| formula | symmetry | method | formation energy from the elements [eV/atom] |
|---|---|---|---|
| GaTi3 | Cmcm, #63 | r2SCAN+rVV10 | -0.37 |
| RbNiC2N2Br | I4/mmm, #139 | DFT (r2SCAN) | -0.40 |